crystal, space group, functional, result
ZnCd3Ge2Pb2As8, No. 5, PBEsol, cell volume V 843.8 Å³; number of atoms in the cell 32
Mg4Zn3HgSe2Te6, No. 8, MACE-MPA-0 (machine-learned potential), cell volume V 1001 Å³; number of formula units Z 2
Ca2Zr3O8, No. 12, rigid-ion Morse (force field), cell volume V (26 atoms) 380.8 Å³; volume per atom 14.65 Å³
MgSn(SO4)2, C2/m, r²SCAN, cell volume V 313.2 Å³; number of atoms in the cell 24; volume per atom 13.05 Å³
wurtzite MgSe, -, LDA, cell volume V (Z = 2) 103.7 Å³
MgHgS2, No. 166, r²SCAN, cell volume V (hexagonal axes) 289.6 Å³; number of formula units Z 3
AgCoSe2, No. 160, r²SCAN, cell volume V (hexagonal axes) 227.8 Å³; number of atoms in the cell 12
Cu2NiInS4, No. 121, r²SCAN, cell volume V 304.3 Å³; number of atoms in the cell 16; volume per atom 19.02 Å³
RbZn5, P6/mmm, rev-vdW-DF2, cell volume V (6 atoms) 125.4 Å³
CoAgAl6, No. 148, BEEF-vdW, cell volume V (hexagonal axes) 456.9 Å³; number of formula units Z 3
Ba2SnTiO6, Fm-3m, LDA, cell volume V (40 atoms) 522.2 Å³; volume per atom 13.06 Å³
Zr2InS4, P2/m, PBEsol, cell volume V (Z = 1) 170.3 Å³